DFT results

[DFT (PBEsol)] In2AlN3 in Cmc21: least principal strain coefficient in a field along the polar axis = -3.6 pC/N, largest coupling of a shear thickness vibration = 6.9 %, largest transverse coefficient e31,f of a clamped film = 1.09 C/m², largest harvesting figure e31,f²/ε = 9.9 GPa